First-principles data

Crystal	Space group	Method	Result
AlCuY4	C2/c	r2SCAN	energy above hull (E_hull) 101 meV/atom; energy of cohesion 4.14 eV atom⁻¹; density of states at the Fermi level 0.86 per eV per atom; band-structure Sommerfeld coefficient γ_band 12.18 mJ/(mol K²); ρ_calc 4.53 g/cc
Cu2Ni4Si7	C2/m	r2SCAN	energy above hull (E_hull) 16 meV/atom; energy of cohesion 4.86 eV atom⁻¹; density of states at the Fermi level 0.16 per eV per atom; band-structure Sommerfeld coefficient γ_band 5.1 mJ/(mol K²); ρ_calc 5.47 g/cc
IrCo2Fe	P4/mmm	r2SCAN	energy above hull (E_hull) 40 meV/atom; energy of cohesion 5.39 eV atom⁻¹; density of states at the Fermi level 0.66 per eV per atom; band-structure Sommerfeld coefficient γ_band 6.20 mJ/(mol K²); ρ_calc 12.27 g/cc; ΔEf with SOC -0.077 eV atom⁻¹
Mg4Rh5Sn	P4/mmm	r2SCAN	energy above hull (E_hull) 75 meV/atom; energy of cohesion 4.25 eV atom⁻¹; density of states at the Fermi level 0.32 per eV per atom; band-structure Sommerfeld coefficient γ_band 7.6 mJ/(mol K²); ρ_calc 8.00 g/cc; ΔEf with SOC -0.513 eV atom⁻¹